Calculated properties

Y2NiAu (#38) (no spin) was studied in r2SCAN meta-GGA, where its mass density equals 8.15 g/cm³, its E_coh equals 4.72 eV per atom and its density of states at the Fermi energy equals 0.594 per eV per atom.
Within r2SCAN+D4, GaSe3S3Br3 (#2) is found to have a mass density of 3.50 g/cm³.
TlBiOF2 (#11) was studied in r2SCAN meta-GGA, where its E_form equals -1.88 eV per atom.
TiSiC2 (#156) was studied in DFT-LDA, where its cell volume per atom equals 11.2 Å³/atom.
Within optB86b-vdW, Ti3N3IF2 (Pmmm) is found to have an E_form of -1.93 eV per atom.
Al3PN2 (#36) was studied in PET-OMat-S (machine-learned potential), where its longitudinal wave speed cL in a polycrystal equals 9.517 km s⁻¹, its shear sound speed (polycrystalline) equals 5.624 km s⁻¹ and its θD from elastic constants equals 784.3 K.
Li3Zn2SbO6 (#12) (carriers: electrons) was studied in full matrix elements in PBEsol, on HSE06's bands, where its electron mobility μe (full matrix elements) equals 100 cm2/V·s.
CaPbF4 (#141) was studied in PBE0, where its cell volume per atom equals 15.5 Å³/atom.
A sheet of WSeTe (two layers, turned 180°, Te over W) was studied in rev-vdW-DF2, where its theoretical smallest valence-to-conduction band gap at the same k-point equals 0.857 eV.
H2B2P2O7 (#5) (gap: G0W0) was studied in the Bethe-Salpeter equation (on r2SCAN's bands), where its BSE binding energy of the lowest singlet exciton equals 1.557 eV, its energy of the first non-dark singlet exciton relative to the lowest singlet equals 0.000 meV and its ΔEST equals 302.4 meV.
Na2Ti(BO3)2 (#166) was studied in r2SCAN+rVV10, where its E_form equals -2.71 eV per atom.
SrCa2AsN (#62) was studied in r2SCAN meta-GGA, where its magnetization M equals 0.00 μB/atom.
MoReTe4 (#12) (+2.4% uniaxial strain along [010]) was studied in rev-vdW-DF2, where its cell parameter a equals 28.97 angstrom, its lattice parameter b equals 3.500 angstrom, its lattice constant c equals 6.140 angstrom, its mass density equals 8.626 g/cm³, its ⟨dNN⟩ equals 2.702 angstrom and its minimum first-shell coordination distance d_min of Re equals 2.664 angstrom.
Within r2SCAN+rVV10, Li2IrPt (#187) is found to have a maximum plasma frequency over all directions of 8.49 eV and a range of the plasma energy ħω_p over all directions (highest minus lowest) of 7.62 eV.
PbGeP2Se6 (#4) was studied in r2SCAN meta-GGA, where its theoretical band gap equals 1.89 eV.
Within r2SCAN meta-GGA, MgNi6CuN2 (#225) (remark: the magnetic order is undecided) is found to have a largest atom-resolved magnetic moment of 0.16 Bohr magnetons, a saturation magnetisation μ_0M_s of 0.12 T, a magnitude of the spin polarization at the Fermi level of 49 % and an energetic preference for ferromagnetism over the lowest-lying alternative ordering of 3 meV per magnetic atom.
ScRh2Sb (#225) was studied in r2SCAN meta-GGA, where its magnetization M equals 0.00 μB/atom.
A freestanding sheet of alpha-mercuric iodide (#137) (3 layers) was studied in r2SCAN+D4, where its surface IP equals 6.28 eV.
Within DFT-LDA, Ga2AlP2Sb (#119) is found to have a harmonic mean of the directional hole effective masses of 0.164 m_e.
Within DFT (PBEsol), CsInSe2 (#140) is found to have a bulk modulus B of 21 GPa.
silver tetraiodozincate (#82) was studied in r2SCAN meta-GGA, where its cell volume per atom equals 35.9 Å³/atom.
AuIn4 (P4/mcc) was studied in r2SCAN+rVV10, where its cell volume per atom equals 24.4 Å³/atom.
A freestanding sheet of HfZrS4 (#12) (2 layers) was studied in rev-vdW-DF2, where its energy of cleavage equals 0.34 J/m^2.
Within HSE06 hybrid DFT, BiNbO4 (C2/c) is found to have a theoretical band gap of 3.76 eV. In the lab, BiNbO4 (phase not stated) shows a band gap of 2.6 eV.